DFT results

formula  space group  theory  result
trigonal ZrSi3CGe3  P3m1  PBEsol  cell volume V (Z = 1) 156.9 Å³
Cu2ZnSnSe2S2  Fmm2  r²SCAN  cell volume V 684.5 Å³; number of atoms in the cell 32; volume per atom 21.39 Å³
GaSF  P3m1  PET-MAD-S 1.6+D3(BJ) (machine-learned potential)  cell volume V 57.34 Å³; number of atoms in the cell 3; volume per atom 19.11 Å³
hexagonal molybdenum vanadium sulfide (MoVS4)  P-6m2  rev-vdW-DF2  cell volume V 104.6 Å³; number of atoms in the cell 6
monoclinic titanium dioxide  P21/c  r²SCAN  cell volume V (18 atoms) 185.0 Å³
MgCu2-type AmFe2  -  r²SCAN  cell volume V (24 atoms) 395.8 Å³
rhombohedral francium osmium oxide (Fr3Os2O8)  R-3m  r²SCAN  cell volume V (hexagonal axes, Z = 3) 883.7 Å³
monoclinic aluminum monoselenide  Cm  LDA  cell volume V (Z = 4) 194.9 Å³